DFT results

Task: estimate the r2SCAN+rVV10 result for BaMgO2 (space group P3121).
Answer: cell volume 201.5 Å³, number of formula units Z 3 and volume per atom 16.79 Å³

Q: What does DFT-LDA give for PbSi7 (space group I-42m)?
A: The cell volume V is 348.3 Å³ and the number of atoms in the cell is 16.

Task: estimate the DFT (PBEsol) result for CuGaAl (space group F-43m).
Answer: conventional cell volume 188.4 Å³, number of formula units Z 4 and volume per atom 15.70 Å³

Q: What does r2SCAN+rVV10 give for WSeBr (space group F-43m)?
A: The volume of the conventional unit cell is 1051 Å³ and the number of formula units Z is 16.

Task: estimate the r2SCAN meta-GGA result for MnRh3Zn2 (space group Cmmm).
Answer: conventional cell volume 322.6 Å³, number of atoms in the cell 24 and volume per atom 13.44 Å³

Q: What does PBE+U give for Gd6Ru2Ga (space group Immm)?
A: The conventional cell volume is 944.3 Å³ and the number of atoms in the cell is 36.

Q: What does vdW-DF3-opt2 give for spinel MgCr2O4?
A: The unit cell volume is 577.9 Å³, the number of atoms in the cell is 56 and the volume per atom is 10.32 Å³.

Q: What does DFT (PBEsol) give for Hf3ZrTa4Nb4 (space group Cm)?
A: The unit-cell volume is 449.7 Å³, the number of atoms in the cell is 24 and the volume per atom is 18.74 Å³.

Q: What does r2SCAN meta-GGA give for Ag3B7O13Cl (space group F-43c)?
A: The unit cell volume is 1880 Å³ and the number of atoms in the cell is 192.

Task: estimate the DFT (PBEsol) result for Sr2Pd4ZnGe3 (space group P-4m2).
Answer: cell volume (10 atoms) 192.4 Å³

Q: What does r2SCAN+D4 give for beta-MnB?
A: The conventional cell volume is 65.92 Å³ and the number of formula units Z is 4.

Q: What does AM05 give for TaW2Mo (space group Imm2)?
A: The unit cell volume is 127.9 Å³ and the number of formula units Z is 2.

Task: estimate the PET-OMAD-S (machine-learned potential) result for dolomite-type SrB2SnO6.
Answer: conventional cell volume (hexagonal axes, 30 atoms) 356.3 Å³

Q: What does r2SCAN meta-GGA give for K2NaNbO4 (space group Amm2)?
A: The unit cell volume (Z = 2) is 273.6 Å³ and the volume per atom is 17.10 Å³.

Q: What does HSE06 hybrid DFT give for tetragonal Ag2CdI4 (space group I-42m)?
A: The unit cell volume (14 atoms) is 559.0 Å³ and the volume per atom is 39.93 Å³.

Task: estimate the r2SCANh result for CaLa2ZrO6 (space group P21/c).
Answer: conventional cell volume (20 atoms) 290.6 Å³